Simulation summary

Hf2NiPdCu2Al2 (P-4m2, no. 115)
functional: r2SCAN meta-GGA
Cu 3d orbital occupancy per atom: 9.7
normalized first moment of the occupied Cu 3d projected density of states about E_F: -3.59 eV
Al 3p orbital occupancy per atom: 2.6
normalized first moment of the occupied Al 3p projected density of states about E_F: -3.26 eV

K3SnIrCl8 (Pmn21)
functional: r2SCAN+rVV10
K 3p orbital occupancy per atom: 6.0
K 3p-band center vs. VBM (occupied states): -12.59 eV
Sn 5s orbital occupancy per atom: 1.4
Sn 5s-band center vs. VBM (occupied states): -7.22 eV
Sn 5p orbital occupancy per atom: 1.7
Ir 5d orbital occupancy per atom: 7.6

Sc6FeCo (I4/mmm)
functional: r2SCAN meta-GGA
Sc 3d orbital occupancy per atom: 1.9
normalized first moment of the occupied Sc 3d projected density of states about E_F: -1.16 eV
Fe 3d orbital occupancy per atom: 7.0
normalized first moment of the occupied Fe 3d projected density of states about E_F: -1.32 eV
Co 3d orbital occupancy per atom: 7.9
normalized first moment of the occupied Co 3d projected density of states about E_F: -1.95 eV

Cs5NbO4F2 (Amm2, no. 38)
functional: r2SCAN+rVV10
Cs 5p orbital occupancy per atom: 5.9
Cs 5p-band center vs. VBM (occupied states): -6.73 eV
Nb 4d orbital occupancy per atom: 2.8
Nb 4d-band center vs. VBM (occupied states): -2.11 eV
O 2p orbital occupancy per atom: 5.0
O 2p-band center vs. VBM (occupied states): -1.03 eV

Zr4Pd7Ga6 (Im-3m, no. 229)
functional: r2SCAN meta-GGA
Ga 4p orbital occupancy per atom: 2.3
normalized first moment of the occupied Ga 4p projected density of states about E_F: -3.15 eV

KAu2O4 (I41/a, no. 88)
functional: r2SCAN meta-GGA
K 3p orbital occupancy per atom: 6.0
normalized first moment of the occupied K 3p projected density of states about E_F: -11.54 eV
Au 5d orbital occupancy per atom: 8.6
normalized first moment of the occupied Au 5d projected density of states about E_F: -4.40 eV
O 2p orbital occupancy per atom: 4.9
normalized first moment of the occupied O 2p projected density of states about E_F: -3.03 eV

MnRh2Pt (I-4m2)
functional: r2SCAN meta-GGA
Mn 3d orbital occupancy per atom: 5.5
normalized first moment of the occupied Mn 3d projected density of states about E_F: -2.92 eV
Rh 4d orbital occupancy per atom: 8.3
normalized first moment of the occupied Rh 4d projected density of states about E_F: -2.73 eV
Pt 5d orbital occupancy per atom: 8.9
normalized first moment of the occupied Pt 5d projected density of states about E_F: -3.79 eV

Sc4RhZnGa2 (R-3m, no. 166)
functional: r2SCAN meta-GGA
Ga 4s orbital occupancy per atom: 1.3
normalized first moment of the occupied Ga 4s projected density of states about E_F: -6.81 eV
Ga 4p orbital occupancy per atom: 2.8
normalized first moment of the occupied Ga 4p projected density of states about E_F: -2.45 eV

BaPd2Sb (Pmmn, no. 59)
functional: r2SCAN+rVV10
Ba 5p orbital occupancy per atom: 6.0
normalized first moment of the occupied Ba 5p projected density of states about E_F: -13.93 eV
Pd 4d orbital occupancy per atom: 9.5
normalized first moment of the occupied Pd 4d projected density of states about E_F: -3.02 eV
Sb 5s orbital occupancy per atom: 1.6
normalized first moment of the occupied Sb 5s projected density of states about E_F: -9.94 eV

YIr2Ga5 (Immm)
functional: r2SCAN meta-GGA
Ga 4p orbital occupancy per atom: 2.1
normalized first moment of the occupied Ga 4p projected density of states about E_F: -4.07 eV

Ni14PtZn (Amm2, no. 38)
functional: r2SCAN meta-GGA
Ni 3d orbital occupancy per atom: 8.8
normalized first moment of the occupied Ni 3d projected density of states about E_F: -2.23 eV
Pt 5d orbital occupancy per atom: 9.1
normalized first moment of the occupied Pt 5d projected density of states about E_F: -4.22 eV
Zn 3d orbital occupancy per atom: 10
normalized first moment of the occupied Zn 3d projected density of states about E_F: -7.52 eV

Zr6RuBr15 (Im-3m, no. 229)
functional: r2SCAN+rVV10
Zr 4d orbital occupancy per atom: 2.7
Ru 4d orbital occupancy per atom: 7.2
normalized first moment of the occupied Ru 4d projected density of states about E_F: -2.67 eV
Br 4p orbital occupancy per atom: 5.3
normalized first moment of the occupied Br 4p projected density of states about E_F: -3.71 eV

spinel CoFe2O4
functional: r2SCAN+U
Co 3d orbital occupancy per atom: 7.2
Co 3d-band center vs. VBM (occupied states): -3.08 eV
Fe 3d orbital occupancy per atom: 5.7
Fe 3d-band center vs. VBM (occupied states): -6.50 eV
O 2p orbital occupancy per atom: 5.2
O 2p-band center vs. VBM (occupied states): -3.86 eV

Pb2TeO6 (P-31c, no. 163)
functional: r2SCAN meta-GGA
Pb 6s orbital occupancy per atom: 1.4
Pb 6s-band center vs. VBM (occupied states): -6.24 eV
Pb 6p orbital occupancy per atom: 0.8
Pb 6p-band center vs. VBM (occupied states): -3.82 eV
Te 5s orbital occupancy per atom: 0.7
Te 5s-band center vs. VBM (occupied states): -10.01 eV

LiCrP2O7 (P21)
functional: r2SCAN+U
Cr 3d orbital occupancy per atom: 4.0
Cr 3d-band center vs. VBM (occupied states): -2.31 eV
P 3p orbital occupancy per atom: 1.1
P 3p-band center vs. VBM (occupied states): -6.13 eV
O 2p orbital occupancy per atom: 5.0
O 2p-band center vs. VBM (occupied states): -3.79 eV

Li2MnHf2Se6 (C2/m, no. 12)
functional: r2SCAN meta-GGA
Mn 3d orbital occupancy per atom: 5.3
Mn 3d-band center vs. VBM (occupied states): -2.88 eV
Hf 5d orbital occupancy per atom: 2.6
Se 4p orbital occupancy per atom: 4.8
Se 4p-band center vs. VBM (occupied states): -2.71 eV

C42H22N8O2 (C2)
functional: r2SCAN+rVV10
N 2p orbital occupancy per atom: 3.4
N 2p-band center vs. VBM (occupied states): -4.61 eV

Ag3Au3Zn2 (Cmcm, no. 63)
functional: r2SCAN meta-GGA
Ag 4d orbital occupancy per atom: 9.9
normalized first moment of the occupied Ag 4d projected density of states about E_F: -4.78 eV
Au 5d orbital occupancy per atom: 9.8
normalized first moment of the occupied Au 5d projected density of states about E_F: -4.63 eV
Zn 3d orbital occupancy per atom: 10
normalized first moment of the occupied Zn 3d projected density of states about E_F: -7.67 eV

HfRu3Al2 (P4/mmm, no. 123)
functional: r2SCAN meta-GGA
Hf 5d orbital occupancy per atom: 2.8
normalized first moment of the occupied Hf 5d projected density of states about E_F: -2.67 eV
Ru 4d orbital occupancy per atom: 7.5
normalized first moment of the occupied Ru 4d projected density of states about E_F: -2.10 eV
Al 3p orbital occupancy per atom: 2.0
normalized first moment of the occupied Al 3p projected density of states about E_F: -3.48 eV

Ti12Sb3Te (Pmmm, no. 47)
functional: r2SCAN meta-GGA
Te 5s orbital occupancy per atom: 1.6
normalized first moment of the occupied Te 5s projected density of states about E_F: -13.35 eV
Te 5p orbital occupancy per atom: 4.3
normalized first moment of the occupied Te 5p projected density of states about E_F: -5.38 eV

Y2ScSe4 (Imma, no. 74)
functional: r2SCAN+rVV10
Y 4d orbital occupancy per atom: 2.0
Sc 3d orbital occupancy per atom: 1.8
Se 4p orbital occupancy per atom: 4.7
normalized first moment of the occupied Se 4p projected density of states about E_F: -4.00 eV

Ba2InGa2 (C2/c, no. 15)
functional: r2SCAN meta-GGA
Ba 5p orbital occupancy per atom: 5.9
normalized first moment of the occupied Ba 5p projected density of states about E_F: -14.08 eV
In 5s orbital occupancy per atom: 1.4
normalized first moment of the occupied In 5s projected density of states about E_F: -5.08 eV
In 5p orbital occupancy per atom: 2.4
normalized first moment of the occupied In 5p projected density of states about E_F: -1.89 eV

HfTi3N2 (Amm2, no. 38)
functional: r2SCAN meta-GGA
Hf 5d orbital occupancy per atom: 2.8
normalized first moment of the occupied Hf 5d projected density of states about E_F: -2.43 eV
Ti 3d orbital occupancy per atom: 2.7
normalized first moment of the occupied Ti 3d projected density of states about E_F: -2.05 eV
N 2p orbital occupancy per atom: 4.1
normalized first moment of the occupied N 2p projected density of states about E_F: -5.33 eV

IrAuZn2 (I4/mmm, no. 139)
functional: r2SCAN meta-GGA
Ir 5d orbital occupancy per atom: 8.6
normalized first moment of the occupied Ir 5d projected density of states about E_F: -2.29 eV
Au 5d orbital occupancy per atom: 9.7
normalized first moment of the occupied Au 5d projected density of states about E_F: -5.38 eV
Zn 3d orbital occupancy per atom: 10
normalized first moment of the occupied Zn 3d projected density of states about E_F: -7.48 eV

Zr3CNS (P-3m1)
functional: r2SCAN meta-GGA
S 3p orbital occupancy per atom: 4.6
normalized first moment of the occupied S 3p projected density of states about E_F: -5.32 eV

PdGe2 (Cmce, no. 64)
functional: r2SCAN meta-GGA
Pd 4d orbital occupancy per atom: 9.2
normalized first moment of the occupied Pd 4d projected density of states about E_F: -4.15 eV
Ge 4s orbital occupancy per atom: 1.5
normalized first moment of the occupied Ge 4s projected density of states about E_F: -8.39 eV
Ge 4p orbital occupancy per atom: 2.5
normalized first moment of the occupied Ge 4p projected density of states about E_F: -3.93 eV

LaNi4Zn2 (I4/mmm)
functional: r2SCAN meta-GGA
La 5d orbital occupancy per atom: 2.8
normalized first moment of the occupied La 5d projected density of states about E_F: -2.87 eV
La 4f orbital occupancy per atom: 0.3
normalized first moment of the occupied La 4f projected density of states about E_F: -1.63 eV
Ni 3d orbital occupancy per atom: 9.0
normalized first moment of the occupied Ni 3d projected density of states about E_F: -1.54 eV

Nd2NiMnO6 (P21/c)
functional: r2SCAN+U
O 2p orbital occupancy per atom: 5.0
O 2p-band center vs. VBM (occupied states): -2.68 eV

ScPd2In3 (Pmc21, no. 26)
functional: r2SCAN meta-GGA
Sc 3d orbital occupancy per atom: 1.7
normalized first moment of the occupied Sc 3d projected density of states about E_F: -2.16 eV
Pd 4d orbital occupancy per atom: 9.3
normalized first moment of the occupied Pd 4d projected density of states about E_F: -3.61 eV
In 5s orbital occupancy per atom: 1.1
normalized first moment of the occupied In 5s projected density of states about E_F: -5.95 eV

Ca3Zn8Ga (R3m, no. 160)
functional: r2SCAN meta-GGA
Zn 3d orbital occupancy per atom: 10
normalized first moment of the occupied Zn 3d projected density of states about E_F: -7.54 eV
Ga 4s orbital occupancy per atom: 1.8
normalized first moment of the occupied Ga 4s projected density of states about E_F: -5.79 eV
Ga 4p orbital occupancy per atom: 3.2
normalized first moment of the occupied Ga 4p projected density of states about E_F: -2.72 eV

EuTiO3 (I4/mcm, no. 140)
functional: r2SCAN meta-GGA
O 2p orbital occupancy per atom: 4.9
normalized first moment of the occupied O 2p projected density of states about E_F: -5.13 eV

Ba2SrPd (Immm, no. 71)
functional: r2SCAN+rVV10
Ba 5p orbital occupancy per atom: 6.0
normalized first moment of the occupied Ba 5p projected density of states about E_F: -14.43 eV
Pd 4d orbital occupancy per atom: 9.7
normalized first moment of the occupied Pd 4d projected density of states about E_F: -3.10 eV